Simulation summary

* Heusler ZrPd2In: MS-B86bl unit cell volume 284.7 Å³, number of atoms in the cell 16
* MnFe5Sn2Ge2 [Cm]: DFT (PBE) unit cell volume 298.4 Å³, number of formula units Z 2, volume per atom 14.92 Å³
* Cr1 O6 Sb1 Y1 [P312]: r2SCAN+U unit cell volume 109.9 Å³, number of atoms in the cell 9
* Cu6PbWSe8 [F-43m]: DFT (PBEsol) unit cell volume 1438 Å³, number of atoms in the cell 64